PtFeP [P4/nmm, no. 129] by HSE06 hybrid DFT -> conventional cell volume (Z = 2) 74.71 Å³
In7Au2Sr3 [C2/m, no. 12] by PET-MAD-S 1.6 (machine-learned potential) -> cell volume V 640.4 Å³, number of atoms in the cell 24
Lu2TiNbGe2 [P-4m2] by HISS -> cell volume 120.2 Å³, number of formula units Z 1
InNdBaO4 [P21/c, no. 14] by r²SCAN+rVV10 -> unit cell volume (28 atoms) 442.1 Å³
chalcopyrite MgSiAs2 [I-42d, no. 122] by r2SCAN meta-GGA -> unit cell volume (16 atoms) 373.9 Å³
Zn3MgCd2O6 [Cm, no. 8] by RPBE -> unit-cell volume (24 atoms) 342.3 Å³
CdHg2SnTe4 [I-4] by SG4 -> unit cell volume 592.0 Å³, number of formula units Z 2
LaNiGe2 [Cmcm] by HSE06 hybrid DFT -> volume of the conventional unit cell 306.4 Å³, number of atoms in the cell 16
AlSi3Te6 [P312, no. 149] by r²SCAN+D4 -> volume of the unit cell 288.6 Å³, number of atoms in the cell 10
Sn2Zn2CaBa [P-3m1, no. 164] by vdW-DF3-opt2 -> cell volume V (6 atoms) 161.3 Å³
BiTlLi2I4Br2 [P1, no. 1] by MACE-MPA-0+D3(BJ) (machine-learned potential) -> unit cell volume 364.1 Å³, number of formula units Z 1, volume per atom 36.41 Å³
PbBaNa2Sb2 [Pmc21, no. 26] by r²SCAN+rVV10 -> unit cell volume (Z = 2) 394.2 Å³
Co7Zr4Ge6 [Im-3m, no. 229] by r2SCAN meta-GGA -> conventional cell volume 484.2 Å³, number of atoms in the cell 34
monoclinic TbHO2 by DFT (PBEsol) -> conventional cell volume 88.17 Å³, number of atoms in the cell 8, volume per atom 11.02 Å³
Al2Cl2IBr3 [P1, no. 1] by rVV10 -> volume of the conventional unit cell (8 atoms) 222.3 Å³
CdTcZr2 [P4/mmm, no. 123] by r2SCAN meta-GGA -> conventional cell volume 79.08 Å³, number of formula units Z 1